Computed values

[r2SCAN] LaYPtGa in Amm2: width of the hyperbolic region = 0.00 eV, ⟨ε_2^inter⟩ (800–2500 nm) = 38
[r2SCAN] SrGa2Al2 in I4/mmm: width of the hyperbolic region = 0.10 eV, ⟨ε_2^inter⟩ (800–2500 nm) = 23
[r2SCAN+rVV10] Y5Sb4Te in I4/mmm: width of the hyperbolic region = 0.00 eV, ⟨ε_2^inter⟩ (800–2500 nm) = 4.2
[r2SCAN] CaCu6Sn6 in Immm: width of the hyperbolic region = 0.00 eV, ⟨ε_2^inter⟩ (800–2500 nm) = 63
[r2SCAN] Ag8GaAl4 in Amm2: width of the hyperbolic region = 0.00 eV, ⟨ε_2^inter⟩ (800–2500 nm) = 50
[r2SCAN] Nb2WMn in P4/mmm: width of the hyperbolic region = 0.00 eV, ⟨ε_2^inter⟩ (800–2500 nm) = 58
[r2SCAN] Ag7Zn2InSb2 in Cmmm: width of the hyperbolic region = 0.00 eV, ⟨ε_2^inter⟩ (800–2500 nm) = 55
[r2SCAN+rVV10] SrPt2Bi2 in P2_1/m: width of the hyperbolic region = 0.00 eV, ⟨ε_2^inter⟩ (800–2500 nm) = 36
[r2SCAN+rVV10] Sr3Rh2Sb4 in C2/m: width of the hyperbolic region = 0.00 eV, ⟨ε_2^inter⟩ (800–2500 nm) = 25
[r2SCAN] LaAgGa6 in P4/mmm: width of the hyperbolic region = 0.00 eV, ⟨ε_2^inter⟩ (800–2500 nm) = 54
[r2SCAN] Ca5ScIn6 in Immm: width of the hyperbolic region = 0.00 eV, ⟨ε_2^inter⟩ (800–2500 nm) = 32
[r2SCAN] ScPdZn in Cmcm: width of the hyperbolic region = 0.00 eV, ⟨ε_2^inter⟩ (800–2500 nm) = 30
[r2SCAN] La2Cu2In3 in C2/m: width of the hyperbolic region = 0.00 eV, ⟨ε_2^inter⟩ (800–2500 nm) = 46
[r2SCAN] La2Ag2Sn in Immm: width of the hyperbolic region = 0.00 eV, ⟨ε_2^inter⟩ (800–2500 nm) = 31
[r2SCAN+rVV10] Ca4Pd3Bi8 in P-4m2: width of the hyperbolic region = 0.00 eV, ⟨ε_2^inter⟩ (800–2500 nm) = 49
[r2SCAN] Sr2Pd3Ge4Si in P-4m2: width of the hyperbolic region = 0.00 eV, ⟨ε_2^inter⟩ (800–2500 nm) = 40
[r2SCAN] Co3Ni in P4/mmm: width of the hyperbolic region = 0.00 eV, ⟨ε_2^inter⟩ (800–2500 nm) = 40
[r2SCAN] TmPtAl in Pnma: width of the hyperbolic region = 0.00 eV, ⟨ε_2^inter⟩ (800–2500 nm) = 37
[r2SCAN] CaIn2Ga4 in Cmcm: width of the hyperbolic region = 0.13 eV, ⟨ε_2^inter⟩ (800–2500 nm) = 30
[r2SCAN] Sc3IrCu in Cmcm: width of the hyperbolic region = 0.00 eV, ⟨ε_2^inter⟩ (800–2500 nm) = 36
[r2SCAN] La2PdAu in P2_1/m: width of the hyperbolic region = 0.00 eV, ⟨ε_2^inter⟩ (800–2500 nm) = 26
[r2SCAN+rVV10] BaRhAuBi2 in P2_1/m: width of the hyperbolic region = 0.00 eV, ⟨ε_2^inter⟩ (800–2500 nm) = 29
[r2SCAN] Sc3Mg3Pt2Au in P-62m: width of the hyperbolic region = 0.00 eV, ⟨ε_2^inter⟩ (800–2500 nm) = 42
[r2SCAN+rVV10] Y3GeTe2 in C2/m: width of the hyperbolic region = 0.00 eV, ⟨ε_2^inter⟩ (800–2500 nm) = 1.5